Calculated properties

Compound & Functional & Remark & Result \\
\hline
bcc K(110)/tetragonal NiSi3P4(102) interface & r2SCAN+rVV10 & this method failed a lab check: work of separation & work of separation 1.18 J/m² \\
fcc Au(110)/tetragonal RuIn3(101) interface & r2SCAN+rVV10 & this method failed a lab check: work of separation & work of separation 2.63 J/m² \\
C2/m Pt3Si(110) on Fm-3m BaO(100) & r2SCAN+rVV10 & this method failed a lab check: work of separation & work of separation 1.34 J/m² \\
P21/m TaSe3(10-1) on Fm-3m Cu(110) & r2SCAN+rVV10 & - & work of separation 1.07 J/m²; shortest distance across 2.28 Å; contact potential 0.71 eV \\
monoclinic Pd5B2(201)/fcc Ag(111) interface & r2SCAN+rVV10 & - & work of separation 2.59 J/m²; shortest distance across 2.40 Å; contact potential 0.355 eV \\
hexagonal CdS(10-10)/tetragonal BaTe3(100) interface & r2SCAN+rVV10 & - & work of separation 0.31 J/m²; shortest distance across 2.79 Å; interface dipole 0.27 eV \\
TiN(001)/HfSi2(111) stack & r2SCAN+rVV10 & - & work of separation 1.46 J/m²; work of adhesion (at most twice the metal's surface energy) 1.46 J/m²; contact angle 100 degrees; spacing 1.87 Å \\
R-3m TlBiTe2(0001) on R-3m KSmS2(10-14) & r2SCAN+rVV10 & - & work of separation 0.26 J/m²; shortest distance across 3.15 Å; interface dipole 0.14 eV \\
β-W(100)/cubic PbSe(100) interface & r2SCAN+rVV10 & this method failed a lab check: work of separation & work of separation 2.18 J/m² \\
hexagonal Cr2AlC(0001)/CdSb-type ZnAs(001) interface & r2SCAN+rVV10 & this method failed a lab check: work of separation & work of separation 2.89 J/m² \\
cubic LaH2(111)/rhombohedral KTbS2(0001) interface & r2SCAN+rVV10 & this method failed a lab check: work of separation & work of separation 0.25 J/m² \\
rhombohedral GeSb2Te4(0001)/rhombohedral Bi4Te3(10-14) interface & r2SCAN+rVV10 & - & work of separation 0.33 J/m²; shortest distance across 3.20 Å; interface dipole 0.41 eV \\